Within HSE06 + SOC, Y2CH2 in P-3m1, #164 is found to have a σ/τ (undoped, 300 K) of 13 ×10¹⁸ per Ω m s, a σ/τ (undoped, 600 K) of 15 ×10¹⁸ per Ω m s and a σ/τ (undoped, 900 K) of 18 ×10¹⁸ per Ω m s.

IrAsS4 in C2/m was studied in HSE06 + SOC, where its σ/τ (undoped, best-conducting axis, 600 K) equals 0.0016 ×10¹⁸ per Ω m s, its σ/τ (undoped, best-conducting axis, 900 K) equals 0.065 ×10¹⁸ per Ω m s, its second-largest eigenvalue of the σ/τ tensor at zero doping and 600 K equals 0.0013 ×10¹⁸ per Ω m s, its second-largest eigenvalue of the σ/τ tensor at zero doping and 900 K equals 0.049 ×10¹⁸ per Ω m s, its relaxation-time-normalized conductivity at 600 K (undoped, third-highest principal value) equals 0.00048 ×10¹⁸ per Ω m s and its relaxation-time-normalized conductivity at 900 K (undoped, third-highest principal value) equals 0.017 ×10¹⁸ per Ω m s.

Within r2SCAN + SOC, CuAg2AsSe4 in I-4, #82 (remark: The undoped crystal's own electrons and holes change the coefficient by 10 μV/K or more up to 10¹⁹ per cm³ at 300 K, up to 10²⁰ at 600 K and up to 10²⁰ at 900 K, and the second set's often at heavier doping and lower temperature too. Those values, of which some even have their sign reversed, hang on the gap, and on giving electrons and holes the same relaxation time. r2SCAN can close a real gap. HSE06 gives these bands a gap of 0.41 eV) is found to have an undoped electrical conductivity over relaxation time along the a axis at 300 K of 0.64 ×10¹⁸ per Ω m s, an undoped electrical conductivity over relaxation time along the a axis at 600 K of 2.7 ×10¹⁸ per Ω m s, an undoped electrical conductivity over relaxation time along the a axis at 900 K of 6.4 ×10¹⁸ per Ω m s, an undoped electrical conductivity over relaxation time along the c axis at 300 K of 0.94 ×10¹⁸ per Ω m s, an undoped electrical conductivity over relaxation time along the c axis at 600 K of 2.7 ×10¹⁸ per Ω m s and an undoped electrical conductivity over relaxation time along the c axis at 900 K of 5.4 ×10¹⁸ per Ω m s.

Within HSE06 + SOC, Ge3Te2Se in P3m1 is found to have a σ/τ (undoped, 600 K) of 0.041 ×10¹⁸ per Ω m s and a σ/τ (undoped, 900 K) of 0.48 ×10¹⁸ per Ω m s.

Sr3SnSe4 in Pmm2 was studied in r2SCAN + SOC (remark: The undoped crystal's own electrons and holes change the coefficient by 10 μV/K or more up to 10¹⁸ per cm³ at 900 K, and the second set's often at heavier doping and lower temperature too. Those values hang on the gap, and on giving electrons and holes the same relaxation time. r2SCAN usually makes a gap too narrow. HSE06 gives these bands a gap of 0.98 eV), where its σ/τ (undoped, 600 K) equals 0.0018 ×10¹⁸ per Ω m s and its σ/τ (undoped, 900 K) equals 0.042 ×10¹⁸ per Ω m s.

Sr2MgSb2 in Cmc21 was studied in r2SCAN + SOC (remark: The undoped crystal's own electrons and holes change the coefficient by 10 μV/K or more up to 10¹⁸ per cm³ at 900 K, and the second set's often at heavier doping and lower temperature too. Those values hang on the gap, and on giving electrons and holes the same relaxation time. r2SCAN usually makes a gap too narrow. HSE06 gives these bands a gap of 1.17 eV), where its undoped electrical conductivity over relaxation time along the a axis at 600 K equals 0.00034 ×10¹⁸ per Ω m s, its undoped electrical conductivity over relaxation time along the a axis at 900 K equals 0.018 ×10¹⁸ per Ω m s, its b-axis electrical conductivity per relaxation time σ/τ of the undoped material at 600 K equals 0.00011 ×10¹⁸ per Ω m s, its b-axis electrical conductivity per relaxation time σ/τ of the undoped material at 900 K equals 0.0056 ×10¹⁸ per Ω m s, its undoped electrical conductivity over relaxation time along the c axis at 600 K equals 0.00012 ×10¹⁸ per Ω m s and its undoped electrical conductivity over relaxation time along the c axis at 900 K equals 0.0063 ×10¹⁸ per Ω m s.

Within r2SCAN + SOC, Sn2CaS3 in I4/mmm, #139 (remark: The undoped crystal's own electrons and holes change the coefficient by 10 μV/K or more up to 10¹⁹ per cm³ at 600 K and up to 10¹⁹ at 900 K, and the second set's often at heavier doping and lower temperature too. Those values hang on the gap, and on giving electrons and holes the same relaxation time. r2SCAN usually makes a gap too narrow. HSE06 gives these bands a gap of 0.47 eV) is found to have a σ/τ (undoped, 300 K) of 0.010 ×10¹⁸ per Ω m s, a σ/τ (undoped, 600 K) of 0.52 ×10¹⁸ per Ω m s and a σ/τ (undoped, 900 K) of 2.3 ×10¹⁸ per Ω m s.

CdHgTe2 in Cm, #8 was studied in HSE06 + SOC, where its σ/τ (undoped, best-conducting axis, 300 K) equals 0.00015 ×10¹⁸ per Ω m s, its σ/τ (undoped, best-conducting axis, 600 K) equals 0.035 ×10¹⁸ per Ω m s, its σ/τ (undoped, best-conducting axis, 900 K) equals 0.26 ×10¹⁸ per Ω m s, its second-largest eigenvalue of the σ/τ tensor at zero doping and 300 K equals 0.00014 ×10¹⁸ per Ω m s, its second-largest eigenvalue of the σ/τ tensor at zero doping and 600 K equals 0.033 ×10¹⁸ per Ω m s and its second-largest eigenvalue of the σ/τ tensor at zero doping and 900 K equals 0.24 ×10¹⁸ per Ω m s.

Within r2SCAN + SOC, BaTe in Pm-3m (remark: The undoped crystal's own electrons and holes change the coefficient by 10 μV/K or more up to 10¹⁸ per cm³ at 900 K, and the second set's often at heavier doping and lower temperature too. Those values hang on the gap, and on giving electrons and holes the same relaxation time. r2SCAN usually makes a gap too narrow. HSE06 gives these bands a gap of 1.42 eV) is found to have a σ/τ (undoped, 600 K) of 0.00017 ×10¹⁸ per Ω m s and a σ/τ (undoped, 900 K) of 0.012 ×10¹⁸ per Ω m s.

Within r2SCAN + SOC, Mg2BaLi2Si2 in R-3m, #166 (remark: The undoped crystal's own electrons and holes change the coefficient by 10 μV/K or more up to 10²⁰ per cm³ at 300 K, up to 10²⁰ at 600 K and up to 10²⁰ at 900 K, and the second set's often at heavier doping and lower temperature too. Those values, of which some even have their sign reversed, hang on the overlap, and on giving electrons and holes the same relaxation time. r2SCAN can close a real gap. HSE06 gives these bands no gap) is found to have an undoped electrical conductivity over relaxation time along the a axis at 300 K of 9.8 ×10¹⁸ per Ω m s, an undoped electrical conductivity over relaxation time along the a axis at 600 K of 15 ×10¹⁸ per Ω m s, an undoped electrical conductivity over relaxation time along the a axis at 900 K of 21 ×10¹⁸ per Ω m s, an undoped electrical conductivity over relaxation time along the c axis at 300 K of 9.4 ×10¹⁸ per Ω m s, an undoped electrical conductivity over relaxation time along the c axis at 600 K of 14 ×10¹⁸ per Ω m s and an undoped electrical conductivity over relaxation time along the c axis at 900 K of 18 ×10¹⁸ per Ω m s.

IrGeP in Pmn2_1, #31 was studied in r2SCAN + SOC (remark: The undoped crystal's own electrons and holes change the coefficient by 10 μV/K or more up to 10¹⁸ per cm³ at 300 K, up to 10¹⁹ at 600 K and up to 10²⁰ at 900 K, and the second set's often at heavier doping and lower temperature too. Those values hang on the gap, and on giving electrons and holes the same relaxation time. r2SCAN usually makes a gap too narrow. HSE06 gives these bands a gap of 0.45 eV), where its undoped electrical conductivity over relaxation time along the c axis at 300 K equals 0.12 ×10¹⁸ per Ω m s, its undoped electrical conductivity over relaxation time along the c axis at 600 K equals 1.5 ×10¹⁸ per Ω m s and its undoped electrical conductivity over relaxation time along the c axis at 900 K equals 5.2 ×10¹⁸ per Ω m s.

Within r2SCAN + SOC, Zn2Sr2O2TeSe in P3m1, #156 is found to have an undoped electrical conductivity over relaxation time along the a axis at 600 K of 3.6e-05 ×10¹⁸ per Ω m s, an undoped electrical conductivity over relaxation time along the a axis at 900 K of 0.0032 ×10¹⁸ per Ω m s, an undoped electrical conductivity over relaxation time along the c axis at 600 K of 5.5e-06 ×10¹⁸ per Ω m s and an undoped electrical conductivity over relaxation time along the c axis at 900 K of 0.00040 ×10¹⁸ per Ω m s.

Within r2SCAN + SOC, AlInCu2Te4 in I-4, #82 (remark: The undoped crystal's own electrons and holes change the coefficient by 10 μV/K or more up to 10¹⁸ per cm³ at 900 K, and the second set's often at heavier doping and lower temperature too. Those values hang on the gap, and on giving electrons and holes the same relaxation time. r2SCAN usually makes a gap too narrow. HSE06 gives these bands a gap of 1.34 eV) is found to have an undoped electrical conductivity over relaxation time along the a axis at 600 K of 0.0015 ×10¹⁸ per Ω m s, an undoped electrical conductivity over relaxation time along the a axis at 900 K of 0.045 ×10¹⁸ per Ω m s, an undoped electrical conductivity over relaxation time along the c axis at 600 K of 0.0012 ×10¹⁸ per Ω m s and an undoped electrical conductivity over relaxation time along the c axis at 900 K of 0.035 ×10¹⁸ per Ω m s.

layered RhLiO2 in R-3m, #166 was studied in r2SCAN + SOC, where its σ/τ (undoped, 900 K) equals 0.00040 ×10¹⁸ per Ω m s.

ZrInCuS3 in Cmcm, #63 was studied in HSE06 + SOC, where its undoped electrical conductivity over relaxation time along the a axis at 600 K equals 0.00020 ×10¹⁸ per Ω m s, its undoped electrical conductivity over relaxation time along the a axis at 900 K equals 0.016 ×10¹⁸ per Ω m s, its b-axis electrical conductivity per relaxation time σ/τ of the undoped material at 600 K equals 0.00011 ×10¹⁸ per Ω m s, its b-axis electrical conductivity per relaxation time σ/τ of the undoped material at 900 K equals 0.0080 ×10¹⁸ per Ω m s, its undoped electrical conductivity over relaxation time along the c axis at 600 K equals 0.00013 ×10¹⁸ per Ω m s and its undoped electrical conductivity over relaxation time along the c axis at 900 K equals 0.0089 ×10¹⁸ per Ω m s.

Within r2SCAN + SOC, CdTl2GeTe4 in I-42m, #121 (remark: The undoped crystal's own electrons and holes change the coefficient by 10 μV/K or more up to 10¹⁹ per cm³ at 600 K and up to 10¹⁹ at 900 K, and the second set's often at heavier doping and lower temperature too. Those values, of which some even have their sign reversed, hang on the gap, and on giving electrons and holes the same relaxation time. r2SCAN usually makes a gap too narrow. HSE06 gives these bands a gap of 0.59 eV) is found to have an undoped electrical conductivity over relaxation time along the a axis at 300 K of 0.0010 ×10¹⁸ per Ω m s, an undoped electrical conductivity over relaxation time along the a axis at 600 K of 0.14 ×10¹⁸ per Ω m s, an undoped electrical conductivity over relaxation time along the a axis at 900 K of 0.92 ×10¹⁸ per Ω m s, an undoped electrical conductivity over relaxation time along the c axis at 300 K of 0.00068 ×10¹⁸ per Ω m s, an undoped electrical conductivity over relaxation time along the c axis at 600 K of 0.095 ×10¹⁸ per Ω m s and an undoped electrical conductivity over relaxation time along the c axis at 900 K of 0.64 ×10¹⁸ per Ω m s.

Within r2SCAN + SOC, SnTb2S5 in Pbam, #55 (remark: The undoped crystal's own electrons and holes change the coefficient by 10 μV/K or more up to 10¹⁹ per cm³ at 600 K and up to 10²⁰ at 900 K, and the second set's often at heavier doping and lower temperature too. Those values, of which some even have their sign reversed, hang on the gap, and on giving electrons and holes the same relaxation time. r2SCAN usually makes a gap too narrow. In the DFT code and without spin-orbit coupling, HSE06 gives these bands a gap of 0.93 eV) is found to have an undoped electrical conductivity over relaxation time along the a axis at 300 K of 0.00020 ×10¹⁸ per Ω m s, an undoped electrical conductivity over relaxation time along the a axis at 600 K of 0.042 ×10¹⁸ per Ω m s, an undoped electrical conductivity over relaxation time along the a axis at 900 K of 0.32 ×10¹⁸ per Ω m s, a b-axis electrical conductivity per relaxation time σ/τ of the undoped material at 300 K of 0.00028 ×10¹⁸ per Ω m s, a b-axis electrical conductivity per relaxation time σ/τ of the undoped material at 600 K of 0.073 ×10¹⁸ per Ω m s and a b-axis electrical conductivity per relaxation time σ/τ of the undoped material at 900 K of 0.61 ×10¹⁸ per Ω m s.

SnBi3Ag3Se8 in R-3m, #166 was studied in r2SCAN + SOC (remark: The undoped crystal's own electrons and holes change the coefficient by 10 μV/K or more up to 10¹⁹ per cm³ at 300 K, up to 10²⁰ at 600 K and up to 10²⁰ at 900 K, and the second set's often at heavier doping and lower temperature too. Those values hang on the gap, and on giving electrons and holes the same relaxation time. r2SCAN usually makes a gap too narrow. HSE06 gives these bands a gap of 0.45 eV), where its σ/τ (undoped, 300 K) equals 0.46 ×10¹⁸ per Ω m s, its σ/τ (undoped, 600 K) equals 2.6 ×10¹⁸ per Ω m s and its σ/τ (undoped, 900 K) equals 6.5 ×10¹⁸ per Ω m s.

GaHg2AgS4 in I-42m, #121 was studied in HSE06 + SOC, where its undoped electrical conductivity over relaxation time along the a axis at 900 K equals 0.0052 ×10¹⁸ per Ω m s and its undoped electrical conductivity over relaxation time along the c axis at 900 K equals 0.0052 ×10¹⁸ per Ω m s.

AlYbLiF6 in P-31c, #163 was studied in r2SCAN + SOC (remark: The undoped crystal's own electrons and holes change the coefficient by 10 μV/K or more up to 10²¹ per cm³ at 300 K, up to 10²¹ at 600 K and up to 10²¹ at 900 K, and the second set's often at heavier doping and lower temperature too. Those values, of which some even have their sign reversed, hang on the overlap, and on giving electrons and holes the same relaxation time. r2SCAN can close a real gap; The holes are so heavy that they may hop rather than move in bands, which the calculation assumes), where its undoped electrical conductivity over relaxation time along the a axis at 300 K equals 18 ×10¹⁸ per Ω m s, its undoped electrical conductivity over relaxation time along the a axis at 600 K equals 28 ×10¹⁸ per Ω m s, its undoped electrical conductivity over relaxation time along the a axis at 900 K equals 37 ×10¹⁸ per Ω m s, its undoped electrical conductivity over relaxation time along the c axis at 300 K equals 18 ×10¹⁸ per Ω m s, its undoped electrical conductivity over relaxation time along the c axis at 600 K equals 28 ×10¹⁸ per Ω m s and its undoped electrical conductivity over relaxation time along the c axis at 900 K equals 40 ×10¹⁸ per Ω m s.

Within HSE06 + SOC, MoMgN2 in P6_3/mmc, #194 is found to have an undoped electrical conductivity over relaxation time along the a axis at 900 K of 0.0072 ×10¹⁸ per Ω m s and an undoped electrical conductivity over relaxation time along the c axis at 900 K of 0.0014 ×10¹⁸ per Ω m s.

Within HSE06 + SOC, CdSiAsP in I2_12_12_1, #24 is found to have a σ/τ (undoped, 900 K) of 5.9e-05 ×10¹⁸ per Ω m s.

ScBiAg2Se4 in P2/m, #10 was studied in HSE06 + SOC, where its σ/τ (undoped, best-conducting axis, 600 K) equals 0.0060 ×10¹⁸ per Ω m s, its σ/τ (undoped, best-conducting axis, 900 K) equals 0.14 ×10¹⁸ per Ω m s, its second-largest eigenvalue of the σ/τ tensor at zero doping and 600 K equals 0.0029 ×10¹⁸ per Ω m s, its second-largest eigenvalue of the σ/τ tensor at zero doping and 900 K equals 0.070 ×10¹⁸ per Ω m s, its relaxation-time-normalized conductivity at 600 K (undoped, third-highest principal value) equals 0.0022 ×10¹⁸ per Ω m s and its relaxation-time-normalized conductivity at 900 K (undoped, third-highest principal value) equals 0.055 ×10¹⁸ per Ω m s.

Within r2SCAN + SOC, CaCd2P2 in P-3m1 is found to have an undoped electrical conductivity over relaxation time along the a axis at 900 K of 0.0024 ×10¹⁸ per Ω m s and an undoped electrical conductivity over relaxation time along the c axis at 900 K of 0.0011 ×10¹⁸ per Ω m s.